Simulation summary

At the DFT-r2SCAN level, Ca₂CN₂F₂ [P3̄m1] shows a constant-volume heat capacity at 50 K of 15.4 J/(mol K), a constant-volume heat capacity at 100 K of 58.8 J/(mol K), a constant-volume heat capacity at 200 K of 111.3 J/(mol K), a constant-volume heat capacity at 298 K of 132.3 J/(mol K), a constant-volume heat capacity at 600 K of 155.4 J/(mol K) and a constant-volume heat capacity at 1000 K of 165.2 J/(mol K).

At the DFT-r2SCAN level, Al₃Pd₅ [Pbam] shows a constant-volume heat capacity at 50 K of 53.6 J/(mol K), a constant-volume heat capacity at 100 K of 119.2 J/(mol K), a constant-volume heat capacity at 200 K of 171.2 J/(mol K), a constant-volume heat capacity at 298 K of 185.6 J/(mol K), a constant-volume heat capacity at 600 K of 196.0 J/(mol K) and a constant-volume heat capacity at 1000 K of 198.4 J/(mol K).

At the r2SCAN+rVV10 level, C₄H₁₃NO₆P₂Zn [P1̄] shows a constant-volume heat capacity at 50 K of 54 J/(mol K), a constant-volume heat capacity at 100 K of 119 J/(mol K), a constant-volume heat capacity at 200 K of 211 J/(mol K), a constant-volume heat capacity at 298 K of 278 J/(mol K), a constant-volume heat capacity at 600 K of 424 J/(mol K) and a constant-volume heat capacity at 1000 K of 526 J/(mol K).

At the r2SCAN+rVV10 level, SnMgCu₂Te₄ [I4̄2m] shows a constant-volume heat capacity at 50 K of 86.4 J/(mol K), a constant-volume heat capacity at 100 K of 146.4 J/(mol K), a constant-volume heat capacity at 200 K of 182.4 J/(mol K), a constant-volume heat capacity at 298 K of 191.2 J/(mol K), a constant-volume heat capacity at 600 K of 197.6 J/(mol K) and a constant-volume heat capacity at 1000 K of 199.2 J/(mol K).

According to DFT-r2SCAN, Cu2MgSnSe4 [I-42m] has a constant-volume heat capacity at 50 K of 72.8 J/(mol K), a constant-volume heat capacity at 100 K of 135.2 J/(mol K), a constant-volume heat capacity at 200 K of 178.4 J/(mol K), a constant-volume heat capacity at 298 K of 189.6 J/(mol K), a constant-volume heat capacity at 600 K of 196.8 J/(mol K) and a constant-volume heat capacity at 1000 K of 198.4 J/(mol K).

According to DFT-r2SCAN, Li₅AlO₄ (pentalithium aluminate) [Pmmn] has a constant-volume heat capacity at 50 K of 7 J/(mol K), a constant-volume heat capacity at 100 K of 41 J/(mol K), a constant-volume heat capacity at 200 K of 121 J/(mol K), a constant-volume heat capacity at 298 K of 171 J/(mol K), a constant-volume heat capacity at 600 K of 225 J/(mol K) and a constant-volume heat capacity at 1000 K of 240 J/(mol K).

According to r2SCAN+U, MoCrGaO₆ [P4₂nm] has a constant-volume heat capacity at 50 K of 14.4 J/(mol K), a constant-volume heat capacity at 100 K of 53.1 J/(mol K), a constant-volume heat capacity at 200 K of 124.2 J/(mol K), a constant-volume heat capacity at 298 K of 163.8 J/(mol K), a constant-volume heat capacity at 600 K of 205.2 J/(mol K) and a constant-volume heat capacity at 1000 K of 216.9 J/(mol K).

At the r2SCAN+U level, NiSrP₂O₇ [P2₁/c] shows a constant-volume heat capacity at 50 K of 30 J/(mol K), a constant-volume heat capacity at 100 K of 79 J/(mol K), a constant-volume heat capacity at 200 K of 143 J/(mol K), a constant-volume heat capacity at 298 K of 182 J/(mol K), a constant-volume heat capacity at 600 K of 238 J/(mol K) and a constant-volume heat capacity at 1000 K of 260 J/(mol K).

According to DFT-r2SCAN, Ca₃UO₆ (tricalcium uranate) [R3̄] has a constant-volume heat capacity at 50 K of 25 J/(mol K), a constant-volume heat capacity at 100 K of 83 J/(mol K), a constant-volume heat capacity at 200 K of 166 J/(mol K), a constant-volume heat capacity at 298 K of 203 J/(mol K), a constant-volume heat capacity at 600 K of 236 J/(mol K) and a constant-volume heat capacity at 1000 K of 244 J/(mol K).

At the DFT-r2SCAN level, CuF₃ (copper trifluoride) [R3̄c] shows a constant-volume heat capacity at 50 K of 9.6 J/(mol K), a constant-volume heat capacity at 100 K of 33.6 J/(mol K), a constant-volume heat capacity at 200 K of 66.4 J/(mol K), a constant-volume heat capacity at 298 K of 81.2 J/(mol K), a constant-volume heat capacity at 600 K of 94.4 J/(mol K) and a constant-volume heat capacity at 1000 K of 97.6 J/(mol K).

According to DFT-r2SCAN, Ag₂AsS₂ [C2/m] has a constant-volume heat capacity at 50 K of 53.0 J/(mol K), a constant-volume heat capacity at 100 K of 84.0 J/(mol K), a constant-volume heat capacity at 200 K of 109.0 J/(mol K), a constant-volume heat capacity at 298 K of 117.0 J/(mol K), a constant-volume heat capacity at 600 K of 122.5 J/(mol K) and a constant-volume heat capacity at 1000 K of 124.0 J/(mol K).

At the r2SCAN+rVV10 level, AlSiSe [R-3m] shows a constant-volume heat capacity at 50 K of 15.0 J/(mol K), a constant-volume heat capacity at 100 K of 33.3 J/(mol K), a constant-volume heat capacity at 200 K of 55.2 J/(mol K), a constant-volume heat capacity at 298 K of 64.2 J/(mol K), a constant-volume heat capacity at 600 K of 72.0 J/(mol K) and a constant-volume heat capacity at 1000 K of 73.8 J/(mol K).

According to r2SCAN+rVV10, K3CeY2Se6 [C2/m] has a constant-volume heat capacity at 50 K of 116 J/(mol K), a constant-volume heat capacity at 100 K of 226 J/(mol K), a constant-volume heat capacity at 200 K of 277 J/(mol K), a constant-volume heat capacity at 298 K of 289 J/(mol K), a constant-volume heat capacity at 600 K of 296 J/(mol K) and a constant-volume heat capacity at 1000 K of 299 J/(mol K).

At the DFT-r2SCAN level, SnMgTeO₆ [P321] shows a constant-volume heat capacity at 50 K of 16.2 J/(mol K), a constant-volume heat capacity at 100 K of 54.0 J/(mol K), a constant-volume heat capacity at 200 K of 121.5 J/(mol K), a constant-volume heat capacity at 298 K of 161.1 J/(mol K), a constant-volume heat capacity at 600 K of 204.3 J/(mol K) and a constant-volume heat capacity at 1000 K of 216.9 J/(mol K).

According to r2SCAN+U, Ca3Mn2Ge3O12 [I41/a] has a constant-volume heat capacity at 50 K of 38 J/(mol K), a constant-volume heat capacity at 100 K of 138 J/(mol K), a constant-volume heat capacity at 200 K of 292 J/(mol K), a constant-volume heat capacity at 298 K of 374 J/(mol K), a constant-volume heat capacity at 600 K of 460 J/(mol K) and a constant-volume heat capacity at 1000 K of 484 J/(mol K).

According to r2SCAN+rVV10, NaKTe [Pnma] has a constant-volume heat capacity at 50 K of 36.9 J/(mol K), a constant-volume heat capacity at 100 K of 60.0 J/(mol K), a constant-volume heat capacity at 200 K of 70.5 J/(mol K), a constant-volume heat capacity at 298 K of 72.9 J/(mol K), a constant-volume heat capacity at 600 K of 74.4 J/(mol K) and a constant-volume heat capacity at 1000 K of 74.7 J/(mol K).

At the DFT-r2SCAN level, SnTiMg₂O₆ [R3] shows a constant-volume heat capacity at 50 K of 12 J/(mol K), a constant-volume heat capacity at 100 K of 55 J/(mol K), a constant-volume heat capacity at 200 K of 139 J/(mol K), a constant-volume heat capacity at 298 K of 184 J/(mol K), a constant-volume heat capacity at 600 K of 230 J/(mol K) and a constant-volume heat capacity at 1000 K of 242 J/(mol K).

At the DFT-r2SCAN level, TiLaSbO₆ [P312] shows a constant-volume heat capacity at 50 K of 29.7 J/(mol K), a constant-volume heat capacity at 100 K of 69.3 J/(mol K), a constant-volume heat capacity at 200 K of 133.2 J/(mol K), a constant-volume heat capacity at 298 K of 170.1 J/(mol K), a constant-volume heat capacity at 600 K of 207.9 J/(mol K) and a constant-volume heat capacity at 1000 K of 217.8 J/(mol K).

According to r2SCAN+rVV10, RbSmTe2 [R-3m] has a constant-volume heat capacity at 50 K of 59.2 J/(mol K), a constant-volume heat capacity at 100 K of 86.0 J/(mol K), a constant-volume heat capacity at 200 K of 96.0 J/(mol K), a constant-volume heat capacity at 298 K of 98.0 J/(mol K), a constant-volume heat capacity at 600 K of 99.2 J/(mol K) and a constant-volume heat capacity at 1000 K of 99.6 J/(mol K).

According to DFT-r2SCAN, olivine lithium tetrabromozincate (Li2ZnBr4) has a constant-volume heat capacity at 50 K of 74.9 J/(mol K), a constant-volume heat capacity at 100 K of 126.7 J/(mol K), a constant-volume heat capacity at 200 K of 158.9 J/(mol K), a constant-volume heat capacity at 298 K of 167.3 J/(mol K), a constant-volume heat capacity at 600 K of 172.9 J/(mol K) and a constant-volume heat capacity at 1000 K of 173.6 J/(mol K).

According to r2SCAN+rVV10, Ga₄CdSb₄Se [R3m] has a constant-volume heat capacity at 50 K of 95 J/(mol K), a constant-volume heat capacity at 100 K of 173 J/(mol K), a constant-volume heat capacity at 200 K of 225 J/(mol K), a constant-volume heat capacity at 298 K of 238 J/(mol K), a constant-volume heat capacity at 600 K of 246 J/(mol K) and a constant-volume heat capacity at 1000 K of 248 J/(mol K).

At the DFT-r2SCAN level, Ni2VGa [Fm-3m] shows a constant-volume heat capacity at 50 K of 28.4 J/(mol K), a constant-volume heat capacity at 100 K of 62.4 J/(mol K), a constant-volume heat capacity at 200 K of 87.2 J/(mol K), a constant-volume heat capacity at 298 K of 93.6 J/(mol K), a constant-volume heat capacity at 600 K of 98.4 J/(mol K) and a constant-volume heat capacity at 1000 K of 99.2 J/(mol K).

At the DFT-r2SCAN level, LaB₂C₂ [P4/mbm] shows a constant-volume heat capacity at 50 K of 10.5 J/(mol K), a constant-volume heat capacity at 100 K of 25.5 J/(mol K), a constant-volume heat capacity at 200 K of 51.5 J/(mol K), a constant-volume heat capacity at 298 K of 71.5 J/(mol K), a constant-volume heat capacity at 600 K of 103.5 J/(mol K) and a constant-volume heat capacity at 1000 K of 116.0 J/(mol K).

According to DFT-r2SCAN, Li₄TiO₄ (lithium orthotitanate) [Cmcm] has a constant-volume heat capacity at 50 K of 9.0 J/(mol K), a constant-volume heat capacity at 100 K of 43.2 J/(mol K), a constant-volume heat capacity at 200 K of 116.1 J/(mol K), a constant-volume heat capacity at 298 K of 158.4 J/(mol K), a constant-volume heat capacity at 600 K of 203.4 J/(mol K) and a constant-volume heat capacity at 1000 K of 216.9 J/(mol K).

Measurements on FeO(OH) (goethite, Pnma) find a heat capacity of 74.32 J/(mol K). According to r2SCAN+U, ε-iron(III) oxyhydroxide (FeO(OH)) [Pmn2₁] has a constant-volume heat capacity at 50 K of 4.4 J/(mol K), a constant-volume heat capacity at 100 K of 19.2 J/(mol K), a constant-volume heat capacity at 200 K of 46.0 J/(mol K), a constant-volume heat capacity at 298 K of 60.8 J/(mol K), a constant-volume heat capacity at 600 K of 80.0 J/(mol K) and a constant-volume heat capacity at 1000 K of 88.4 J/(mol K).

According to DFT-r2SCAN, Cu2ZnSnSeS3 [P1] has a constant-volume heat capacity at 50 K of 60.8 J/(mol K), a constant-volume heat capacity at 100 K of 117.6 J/(mol K), a constant-volume heat capacity at 200 K of 168.8 J/(mol K), a constant-volume heat capacity at 298 K of 184.0 J/(mol K), a constant-volume heat capacity at 600 K of 195.2 J/(mol K) and a constant-volume heat capacity at 1000 K of 198.4 J/(mol K).

According to r2SCAN+U, NiZnP₄O₁₂ [C2/c] has a constant-volume heat capacity at 50 K of 41 J/(mol K), a constant-volume heat capacity at 100 K of 113 J/(mol K), a constant-volume heat capacity at 200 K of 220 J/(mol K), a constant-volume heat capacity at 298 K of 284 J/(mol K), a constant-volume heat capacity at 600 K of 382 J/(mol K) and a constant-volume heat capacity at 1000 K of 419 J/(mol K).

According to r2SCAN+U, Mn₃CoO₈ [P6₃mc] has a constant-volume heat capacity at 50 K of 11 J/(mol K), a constant-volume heat capacity at 100 K of 49 J/(mol K), a constant-volume heat capacity at 200 K of 143 J/(mol K), a constant-volume heat capacity at 298 K of 204 J/(mol K), a constant-volume heat capacity at 600 K of 270 J/(mol K) and a constant-volume heat capacity at 1000 K of 288 J/(mol K).

At the DFT-r2SCAN level, InY₂ [P6₃/mmc] shows a constant-volume heat capacity at 50 K of 36.9 J/(mol K), a constant-volume heat capacity at 100 K of 60.6 J/(mol K), a constant-volume heat capacity at 200 K of 70.8 J/(mol K), a constant-volume heat capacity at 298 K of 72.9 J/(mol K), a constant-volume heat capacity at 600 K of 74.4 J/(mol K) and a constant-volume heat capacity at 1000 K of 74.7 J/(mol K).

As measured, Nb (Im-3m) has a heat capacity of 24.6 J/(mol K) (standard conditions). According to DFT-r2SCAN, body-centered cubic columbium (Nb) has a constant-volume heat capacity at 50 K of 8.2 J/(mol K), a constant-volume heat capacity at 100 K of 17.7 J/(mol K), a constant-volume heat capacity at 200 K of 22.8 J/(mol K), a constant-volume heat capacity at 298 K of 23.9 J/(mol K), a constant-volume heat capacity at 600 K of 24.7 J/(mol K) and a constant-volume heat capacity at 1000 K of 24.9 J/(mol K).

At the DFT-r2SCAN level, Al₁₇Mg₂ [R3̄m] shows a constant-volume heat capacity at 50 K of 101 J/(mol K), a constant-volume heat capacity at 100 K of 253 J/(mol K), a constant-volume heat capacity at 200 K of 388 J/(mol K), a constant-volume heat capacity at 298 K of 431 J/(mol K), a constant-volume heat capacity at 600 K of 462 J/(mol K) and a constant-volume heat capacity at 1000 K of 469 J/(mol K).

According to r2SCAN+rVV10, ZrMnBa₂Se₅ [Cmc2₁] has a constant-volume heat capacity at 50 K of 96.3 J/(mol K), a constant-volume heat capacity at 100 K of 169.2 J/(mol K), a constant-volume heat capacity at 200 K of 207.0 J/(mol K), a constant-volume heat capacity at 298 K of 216.0 J/(mol K), a constant-volume heat capacity at 600 K of 222.3 J/(mol K) and a constant-volume heat capacity at 1000 K of 224.1 J/(mol K).